compound  space group  method  net spin moment [Bohr magnetons per atom]
rubidium zinc plutonium fluoride Rb2Zn3PuF12  C2/m  r²SCAN+U  0.22
molybdenum vanadium tin sulfide Mo2VSnS8  Imm2  r²SCAN+D3(BJ)  0.10
strontium tantalum vanadium oxide Sr3Ta2VO9  P-3m1  r²SCAN+U  0.00
strontium cerium nickel germanide SrCeNi2Ge4  Amm2  r2SCAN  0.00
tantalum niobium nitride Ta2NbN  P4/nmm  r2SCAN  0.00
thallium manganese titanium chloride TlMnTiCl6  Cc  r²SCAN+U+rVV10  0.67
Cd2(BF4)As  I-42d  r²SCAN+rVV10  0.00
iron copper silicide Fe7Cu4Si3  Cmmm  r2SCAN  1.17